Computed values

Hf3Zr3FeSe2 [P-62m], periodic 1/1 multilayer by r²SCAN -> E_f -0.7 eV per atom